Calculated properties

r²SCAN + SOC predicts that hole carriers in tetragonal BiOBr (space group P4/nmm, No. 129) has a Seebeck coefficient at 300 K (doping 1e+18 per cm³) of 668 μV/K, a Seebeck coefficient at 300 K (doping 1e+19 per cm³) of 471 μV/K, a Seebeck coefficient at 300 K (doping 1e+20 per cm³) of 279 μV/K and a Seebeck coefficient at 300 K (doping 1e+21 per cm³) of 127 μV/K.
r²SCAN gives the (0 0 1) surface of tetragonal YPd2Si2 (space group I4/mmm, No. 139) (top layer a half layer of Y, then Si) a surface energy of 1.85 J/m².